First-principles data

* LiPd2Ag3 in Cmmm: r²SCAN+rVV10 net spin moment 0.00 μB per atom
* La2Co2Cl in P-6m2: DFT-r2SCAN unscreened free-carrier plasma energy ħω_p 2.16 eV, smallest eigenvalue of the unscreened plasma frequency tensor 1.12 eV, position of the lowest plasmon resonance 9.30 eV, total solar absorptance of an opaque surface 54 %, visible transmittance T_vis at a film thickness of 10 nm 29 %, hyperbolic bandwidth 0.00 eV
* CsCr5S8 in C2/m: DFT-HSE06 high-frequency dielectric constant ε_∞ 7.68, refractive index (RI) 2.77, birefringence 0.322, sub-gap reflectivity R 0.221, clamped-ion polarisability 44.5 Å³ per formula unit
* amorphous Fe0.35Ni0.3B0.35: DFT-r2SCAN (remark: a learned potential made the glass) harmonic heat capacity at 100 K 0.230 kJ/(kg K), harmonic heat capacity at 150 K 0.337 kJ/(kg K), harmonic heat capacity at 200 K 0.410 kJ/(kg K), harmonic heat capacity at 250 K 0.460 kJ/(kg K), harmonic heat capacity at 300 K 0.495 kJ/(kg K), harmonic heat capacity at 400 K 0.538 kJ/(kg K)
* NaCoTaO4 in P21/c: r²SCAN+U largest site-resolved magnetic moment 2.59 μB, saturation magnetic polarisation J_s 0.00 T
* Pd8AlP2 in C2/m: DFT-r2SCAN average atomic basin volume of palladium from Bader analysis 16.3 Å3, average atomic basin volume of aluminum from Bader analysis 7.8 Å3, average atomic basin volume of phosphorus from Bader analysis 11.9 Å3
* Ba5Bi2O2 in Ima2: Meep, on r²SCAN+rVV10 with the gap of HSE06 efficiency η of a metalens zone (λ = 633 nm) 11 %
* Ni5IrGa2 in Pbam: DFT-r2SCAN calculated density 11.08 g/cm^3, energy relative to competing phases 22 meV per atom, E_coh 4.76 eV/atom, density of states at the Fermi level 0.66 per eV per atom